{"formula": "TiNb₅C₅", "sg": "No. 12", "xc": "r²SCAN", "elastic constant C44 [GPa]": 148, "elastic constant C55 [GPa]": 184, "elastic constant C66 [GPa]": 141, "elastic constant C15 [GPa]": -21.7, "elastic constant C25 [GPa]": -1.5, "elastic constant C35 [GPa]": 27.9}